{"compound": "Nb2RuCo3 intermetallic", "space_group": "R-3m, no. 166", "method": "PBEsol", "reflectance R at λ = 589 nm [%]": 66.22, "n(589 nm)": 2.936, "n(193 nm)": 1.022, "Im(ñ) at 193 nm": 2.643}
{"compound": "Nb2SiC", "space_group": "P6_3/mmc, no. 194", "method": "r2SCAN", "reflectance R at λ = 589 nm [%]": 60.79, "n(589 nm)": 3.562, "n(193 nm)": 2.176, "Im(ñ) at 193 nm": 2.555}
{"compound": "D03 WTa3", "method": "MS-PBEl", "remark": "doubtful", "reflectance R at λ = 589 nm [%]": 49.60, "n(589 nm)": 2.966, "Im(ñ) at 589 nm": 2.795, "Im(ñ) at 193 nm": 3.658}
{"compound": "FeAs", "space_group": "I41md", "method": "r2SCAN", "reflectance R at λ = 589 nm [%]": 53.12, "n(589 nm)": 3.013, "n(193 nm)": 1.306, "Im(ñ) at 193 nm": 2.496}
{"compound": "ordered Ir2Te1.25S1.75", "space_group": "P1, no. 1", "system": "-2.4% biaxial strain in the (001) plane", "method": "PBEsol", "reflectance R at λ = 589 nm [%]": 49.09, "n(589 nm)": 4.289, "Im(ñ) at 589 nm": 2.393, "n(193 nm)": 1.871, "Im(ñ) at 193 nm": 2.104}
{"compound": "MoZrCN", "space_group": "P4mm, no. 99", "method": "PBEsol", "remark": "doubtful: two programs disagree under PBEsol", "reflectance R at λ = 589 nm [%]": 54.34, "Im(ñ) at 589 nm": 3.008}
{"compound": "tantalum disulphide", "space_group": "R-3m, no. 166", "system": "at 6 GPa", "method": "LDA", "reflectance R at λ = 589 nm [%]": 36.72, "n(589 nm)": 1.603, "Im(ñ) at 589 nm": 1.832, "n(193 nm)": 2.592, "Im(ñ) at 193 nm": 2.392}